Simulation summary

| Formula | Space group | Theory | Cell volume (6 atoms) [Å³] | Volume per atom [Å³] |
|---|---|---|---|---|
| AlSiSb | P3m1 | PBEsol | 156.0 | 26.00 |